Computed values

Ni<sub>2</sub>YP<sub>2</sub> (No. 139) by r2SCAN → V<sub>zz</sub> at the P nucleus 6.36 ×10²¹ V/m², asymmetry parameter of the electric field gradient at P 0.00
Zr<sub>3</sub>P (No. 62) by r2SCAN → V<sub>zz</sub> at the P nucleus 1.76 ×10²¹ V/m², asymmetry parameter of the electric field gradient at P 0.53
BaScZn4 (P6/mmm) by r2SCAN → V<sub>zz</sub> at the Ba nucleus -16.0 ×10²¹ V/m², asymmetry parameter of the electric field gradient at Ba 0.00, magnitude of the Ba quadrupole coupling constant 91.3 MHz, maximum barium nuclear quadrupole resonance (NQR) frequency 45.7 MHz, V<sub>zz</sub> at the Sc nucleus 1.20 ×10²¹ V/m², asymmetry parameter of the electric field gradient at Sc 0.00
AlSrGe (No. 194) by r2SCAN → V<sub>zz</sub> at the Al nucleus 0.54 ×10²¹ V/m², asymmetry parameter of the electric field gradient at Al 0.00, magnitude of the Al quadrupole coupling constant 1.90 MHz, maximum aluminum nuclear quadrupole resonance (NQR) frequency 0.570 MHz, V<sub>zz</sub> at the Ge nucleus 0.05 ×10²¹ V/m², asymmetry parameter of the electric field gradient at Ge 0.00
Gd<sub>3</sub>WO<sub>9</sub>B (No. 173) by r2SCAN → V<sub>zz</sub> at the B nucleus 2.74 ×10²¹ V/m², asymmetry parameter of the electric field gradient at B 0.00, magnitude of the B quadrupole coupling constant 2.68 MHz, maximum boron nuclear quadrupole resonance (NQR) frequency 1.34 MHz
Fe<sub>11</sub>MoLa (No. 44) by r2SCAN → V<sub>zz</sub> at the La nucleus 8.85 ×10²¹ V/m², asymmetry parameter of the electric field gradient at La 0.43, magnitude of the La quadrupole coupling constant 44.1 MHz, maximum lanthanum nuclear quadrupole resonance (NQR) frequency 9.27 MHz, V<sub>zz</sub> at the Mo nucleus 7.47 ×10²¹ V/m², asymmetry parameter of the electric field gradient at Mo 0.73
C<sub>20</sub>H<sub>19</sub>Br (No. 7) by r2SCAN+rVV10 → V<sub>zz</sub> at the Br nucleus 72.9 ×10²¹ V/m², asymmetry parameter of the electric field gradient at Br 0.09, magnitude of the Br quadrupole coupling constant 544 MHz, maximum bromine nuclear quadrupole resonance (NQR) frequency 272 MHz
La5GeS5 (C2/m) by r2SCAN+rVV10 → V<sub>zz</sub> at the Ge nucleus 2.01 ×10²¹ V/m², asymmetry parameter of the electric field gradient at Ge 0.44, magnitude of the Ge quadrupole coupling constant 9.55 MHz, maximum germanium nuclear quadrupole resonance (NQR) frequency 1.57 MHz